First-principles data

C₁₀H₁₆N₂S₂ (space group C2/c) by r2SCAN+rVV10 → K/G 2.69, longitudinal sound velocity 3.86 km/s, transverse sound velocity 1.93 km/s, Debye sound velocity vD 2.16 km/s, ΘD 312 K, minimum lattice thermal conductivity κ_min 1.0 W/(m·K)
Sr2CdUO6 (space group P21/c) by r2SCAN → K/G 2.64, longitudinal sound velocity 5.06 km/s, transverse sound velocity 2.54 km/s, Debye sound velocity vD 2.85 km/s, ΘD 344 K, minimum lattice thermal conductivity κ_min 0.93 W/(m·K)
HgSn3SbAs (space group P21/m) by r2SCAN+rVV10 (remark: metallic, and in good metals electrons carry most of the heat) → K/G 2.62, longitudinal sound velocity 3.21 km/s, transverse sound velocity 1.62 km/s, Debye sound velocity vD 1.81 km/s, ΘD 181 K, minimum lattice thermal conductivity κ_min 0.40 W/(m·K)
AgSeO4 (space group P-1) by r2SCAN → K/G 2.13, longitudinal sound velocity 3.16 km/s, transverse sound velocity 1.70 km/s, Debye sound velocity vD 1.89 km/s, ΘD 227 K, minimum lattice thermal conductivity κ_min 0.59 W/(m·K)
monazite-type PrVO₄ by r2SCAN → K/G 2.41, longitudinal sound velocity 5.75 km/s, transverse sound velocity 2.97 km/s, Debye sound velocity vD 3.33 km/s, ΘD 415 K, minimum lattice thermal conductivity κ_min 1.1 W/(m·K)
NASICON-type LiZr₂(PO₄)₃ (space group R-3c) by r2SCAN → K/G 1.82, longitudinal sound velocity 6.66 km/s, transverse sound velocity 3.75 km/s, Debye sound velocity vD 4.17 km/s, ΘD 518 K, minimum lattice thermal conductivity κ_min 1.4 W/(m·K)
BaNiB₂O₅ (space group P1) by r2SCAN+U → K/G 2.25, longitudinal sound velocity 4.66 km/s, transverse sound velocity 2.46 km/s, Debye sound velocity vD 2.76 km/s, ΘD 348 K, minimum lattice thermal conductivity κ_min 0.96 W/(m·K)
Zr3Sn2S8 (space group C2/m) by r2SCAN+rVV10 → K/G 2.49, longitudinal sound velocity 4.43 km/s, transverse sound velocity 2.26 km/s, Debye sound velocity vD 2.54 km/s, ΘD 260 K, minimum lattice thermal conductivity κ_min 0.59 W/(m·K)
Sc₄NiGa₁₂ (space group Im-3m) by r2SCAN (remark: metallic, and in good metals electrons carry most of the heat) → K/G 1.65, longitudinal sound velocity 5.16 km/s, transverse sound velocity 2.99 km/s, Debye sound velocity vD 3.32 km/s, ΘD 388 K, minimum lattice thermal conductivity κ_min 0.96 W/(m·K)
TiIrCuZn (space group I-4m2) by r2SCAN (remark: metallic, and in good metals electrons carry most of the heat) → K/G 3.23, longitudinal sound velocity 4.90 km/s, transverse sound velocity 2.29 km/s, Debye sound velocity vD 2.58 km/s, ΘD 322 K, minimum lattice thermal conductivity κ_min 0.92 W/(m·K)
Ta₄Nb₅Pd (space group P4/mmm) by r2SCAN (remark: metallic, and in good metals electrons carry most of the heat) → K/G 4.08, longitudinal sound velocity 4.56 km/s, transverse sound velocity 1.96 km/s, Debye sound velocity vD 2.22 km/s, ΘD 253 K, minimum lattice thermal conductivity κ_min 0.69 W/(m·K)
Sm2Al3Ge4 (space group Cmce) by r2SCAN (remark: metallic, and in good metals electrons carry most of the heat) → K/G 1.83, longitudinal sound velocity 4.71 km/s, transverse sound velocity 2.65 km/s, Debye sound velocity vD 2.94 km/s, ΘD 324 K, minimum lattice thermal conductivity κ_min 0.76 W/(m·K)
Y₃IrGa₃Ge₂ (space group P-62m) by r2SCAN (remark: metallic, and in good metals electrons carry most of the heat) → K/G 1.54, longitudinal sound velocity 4.92 km/s, transverse sound velocity 2.90 km/s, Debye sound velocity vD 3.22 km/s, ΘD 355 K, minimum lattice thermal conductivity κ_min 0.82 W/(m·K)
V5NiRh6 (space group Immm) by r2SCAN (remark: metallic, and in good metals electrons carry most of the heat) → K/G 2.23, longitudinal sound velocity 6.28 km/s, transverse sound velocity 3.33 km/s, Debye sound velocity vD 3.72 km/s, ΘD 468 K, minimum lattice thermal conductivity κ_min 1.3 W/(m·K)
Cu2AgSn (space group Fm-3m) by r2SCAN (remark: metallic, and in good metals electrons carry most of the heat) → K/G 4.49, longitudinal sound velocity 3.92 km/s, transverse sound velocity 1.62 km/s, Debye sound velocity vD 1.84 km/s, ΘD 219 K, minimum lattice thermal conductivity κ_min 0.64 W/(m·K)
LaPt₂Au₃ (space group Imm2) by r2SCAN (remark: metallic, and in good metals electrons carry most of the heat) → K/G 3.03, longitudinal sound velocity 3.65 km/s, transverse sound velocity 1.75 km/s, Debye sound velocity vD 1.96 km/s, ΘD 218 K, minimum lattice thermal conductivity κ_min 0.55 W/(m·K)
Ta2RhAu (space group Pmmm) by r2SCAN (remark: metallic, and in good metals electrons carry most of the heat) → K/G 2.77, longitudinal sound velocity 4.54 km/s, transverse sound velocity 2.24 km/s, Debye sound velocity vD 2.52 km/s, ΘD 295 K, minimum lattice thermal conductivity κ_min 0.78 W/(m·K)
C₂₆H₁₄F₄I₂N₆ (space group P-1) by r2SCAN+rVV10 → K/G 2.23, longitudinal sound velocity 3.06 km/s, transverse sound velocity 1.62 km/s, Debye sound velocity vD 1.81 km/s, ΘD 240 K, minimum lattice thermal conductivity κ_min 0.70 W/(m·K)
Mn₃Co (space group Immm) by r2SCAN (remark: metallic, and in good metals electrons carry most of the heat) → K/G 1.64, longitudinal sound velocity 5.35 km/s, transverse sound velocity 3.10 km/s, Debye sound velocity vD 3.44 km/s, ΘD 436 K, minimum lattice thermal conductivity κ_min 1.2 W/(m·K)
YIr₂O₆ (space group P-31m) by r2SCAN → K/G 2.93, longitudinal sound velocity 5.34 km/s, transverse sound velocity 2.58 km/s, Debye sound velocity vD 2.91 km/s, ΘD 373 K, minimum lattice thermal conductivity κ_min 1.1 W/(m·K)